Simulation summary

[HSE06] La4FeSb2Se10 (Pbcm): calculated band gap = 1.74 eV
[HSE06] TiTa2Mo5 (I4/mmm): calculated band gap = 0.00 eV